DFT results

## Sr2Cu15Zn2 (R-3m), (11-20) surface
r2SCAN results
surface formation energy: 1.2 J/m²

## jokokuite (MnSO₄·5H₂O)
r²SCAN+U+rVV10 results
3d-projected electron count per Mn site in the occupied bands: 5.2
centre of gravity of the occupied Mn 3d states with respect to the top of the valence band: -2.09 eV
1s-projected electron count per H site in the occupied bands: 0.4
centre of gravity of the occupied H 1s states with respect to the top of the valence band: -8.35 eV
3p-projected electron count per S site in the occupied bands: 1.2
centre of gravity of the occupied S 3p states with respect to the top of the valence band: -7.56 eV

## Fe₂Pt (No. 141)
r2SCAN results
bulk resistivity times mean free path along the axis where the product is largest: 19.0 ×10⁻¹⁶ Ω m²
spin polarization of the current: 52 %

## Mg₃Sn₂Sr (No. 12)
r2SCAN results
DOS at the Fermi level: 0.26 per eV per atom

## Au₈Ga₂In (No. 12)
r2SCAN results
5d-projected electron count per Au site in the occupied bands: 9.7
mean energy of the filled gold 5d states measured from the Fermi level: -4.82 eV
5s-projected electron count per In site in the occupied bands: 1.4
mean energy of the filled indium 5s states measured from the Fermi level: -5.88 eV
5p-projected electron count per In site in the occupied bands: 2.3
mean energy of the filled indium 5p states measured from the Fermi level: -3.95 eV

## BaMoO₄ (No. 12), (001) surface, BaO₂ (out of BaO₃) termination above 2 O and, on the other side, O (out of BaO₃) termination above O
r2SCAN results
energy of filled surface states above the top of the valence band: 0.24 eV
azimuthally averaged mean surface stress (tensile > 0): 0.9 N/m

## Mg₂MoN₄Zn (No. 121), 300 K
r2SCAN results
κ_ph ∥ a: 30 W/m·K
lattice thermal conductivity along [010]: 30 W/m·K
c-axis lattice thermal conductivity: 22 W/m·K

## GeRuS (No. 31)
r²SCAN shifted to the HSE06 gap results
refractive index n (λ → ∞): 3.88
high-frequency relative permittivity: 15.1
real refractive index (589 nm): 5.09
long-wavelength birefringence: 0.227
birefringence value (Δn) at λ = 589 nm: 0.548
photon energy hν at the 1 per micron onset of direct absorption: 1.75 eV

## Ba2Ag5Ga3 (P-4m2)
r2SCAN results
electric field gradient V_zz at Ba: -1.99 ×10²¹ V/m²
asymmetry parameter of the electric field gradient at Ba: 0.04
modulus of the barium nuclear quadrupole coupling e²Qq/h: 11.4 MHz
highest Ba NQR frequency: 5.68 MHz

## Ga3GeSbAs2 (Imm2), (010) surface
r2SCAN results
surface formation energy: 0.6 J/m²

## Ba2CuIO6 (I4/mmm)
r2SCAN results
average net Bader charge per Ba atom: 1.61 e
average net Bader charge per Cu atom: 1.01 e
average net Bader charge per I atom: 3.23 e
average net Bader charge per O atom: -1.24 e

## Ba₃IrLaO₆ (No. 167), (112̄0) surface, 2 Ba termination above 2 O, from the bulk band edges
HSE06 results
surface ionization potential: 2.8 eV